Computed values

Sc6C3Se2 (space group C2/m, #12) was studied in r²SCAN, where its elastic constant (C11) equals 210 GPa, its elastic constant (C12) equals 59.6 GPa, its elastic constant (C13) equals 51.1 GPa, its elastic constant (C22) equals 214 GPa, its elastic constant (C23) equals 51.2 GPa and its elastic constant (C33) equals 174 GPa.

Within r²SCAN, ordered Ga0.7Al0.3 (space group C2/m, #12) is found to have an elastic constant (C44) of 16.4 GPa, an elastic constant (C55) of 12.3 GPa, an elastic constant (C66) of 7.1 GPa, an elastic constant (C15) of 5.1 GPa, an elastic constant (C25) of -3.3 GPa and an elastic constant (C35) of 6.6 GPa.

ZnInAsSe (space group R3m) was studied in r2SCAN+rVV10 and r2SCAN, where its elastic constant (C11) equals 105 GPa, its elastic constant (C12) equals 42.5 GPa, its elastic constant (C13) equals 36.6 GPa, its elastic constant (C33) equals 113 GPa, its elastic constant (C44) equals 23.7 GPa and its elastic constant (C14) equals -9.4 GPa.

sodium azide (space group C2/m, #12) was studied in r²SCAN, where its elastic constant (C46) equals -0.2 GPa.

AgZn3GaS5 (space group P1) was studied in r²SCAN, where its elastic constant (C45) equals -0.1 GPa, its elastic constant (C46) equals 0.2 GPa and its elastic constant (C56) equals -0.1 GPa.

SrPtAl2Si (space group I4mm, #107) was studied in r²SCAN, where its elastic constant (C11) equals 150 GPa, its elastic constant (C12) equals 51.8 GPa, its elastic constant (C13) equals 70.1 GPa, its elastic constant (C33) equals 157 GPa, its elastic constant (C44) equals 58.2 GPa and its elastic constant (C66) equals 59.9 GPa.

TiRuSi (space group P-62m, #189) was studied in r²SCAN, where its elastic constant (C11) equals 375 GPa, its elastic constant (C12) equals 139 GPa, its elastic constant (C13) equals 163 GPa, its elastic constant (C33) equals 266 GPa and its elastic constant (C44) equals 121 GPa.

Within r²SCAN, La3InSn3 (space group C2/m) is found to have an elastic constant (C44) of 51.2 GPa, an elastic constant (C55) of 15.9 GPa, an elastic constant (C66) of 30.2 GPa, an elastic constant (C15) of -2.3 GPa, an elastic constant (C25) of 2.6 GPa and an elastic constant (C35) of -6.0 GPa.

LaNi2Zn10 (space group Fmmm) was studied in r²SCAN, where its elastic constant (C44) equals 67.9 GPa, its elastic constant (C55) equals 43.2 GPa and its elastic constant (C66) equals 23.2 GPa.

Within r²SCAN, CaTi2O5 (space group Cmcm, #63) (remark: elastically unstable) is found to have an elastic constant (C11) of 159 GPa, an elastic constant (C12) of 48.4 GPa, an elastic constant (C13) of 86.0 GPa, an elastic constant (C22) of 119 GPa, an elastic constant (C23) of 56.2 GPa and an elastic constant (C33) of 169 GPa.

Within r2SCAN+rVV10 and r2SCAN, LiTcO4·3H2O (space group P63mc, #186) is found to have an elastic constant (C11) of 72.2 GPa, an elastic constant (C12) of 28.1 GPa, an elastic constant (C13) of 11.2 GPa, an elastic constant (C33) of 34.1 GPa and an elastic constant (C44) of 13.3 GPa.

CsCeMnO3 (space group Cmcm, #63) was studied in r2SCAN+U, where its elastic constant (C11) equals 133 GPa, its elastic constant (C12) equals 18.3 GPa, its elastic constant (C13) equals 39.6 GPa, its elastic constant (C22) equals 50.1 GPa, its elastic constant (C23) equals 21.9 GPa and its elastic constant (C33) equals 90.8 GPa.

Within r²SCAN, CuNb2O6 (space group Pbcn) is found to have an elastic constant (C11) of 211 GPa, an elastic constant (C12) of 114 GPa, an elastic constant (C13) of 76.6 GPa, an elastic constant (C22) of 271 GPa, an elastic constant (C23) of 74.7 GPa and an elastic constant (C33) of 196 GPa.

Within r²SCAN, Sr3P6O6N8 (space group P-3) is found to have an elastic constant (C15) of -8.0 GPa.

Within r²SCAN, Sc6SiTe2 (space group Pnma, #62) is found to have an elastic constant (C11) of 129 GPa, an elastic constant (C12) of 54.0 GPa, an elastic constant (C13) of 37.7 GPa, an elastic constant (C22) of 118 GPa, an elastic constant (C23) of 46.5 GPa and an elastic constant (C33) of 149 GPa.

Within r2SCAN+rVV10, ordered Sn0.5Ge0.5Se (space group Pmn21, #31) is found to have an elastic constant (C44) of 21.6 GPa, an elastic constant (C55) of 36.1 GPa and an elastic constant (C66) of 18.1 GPa.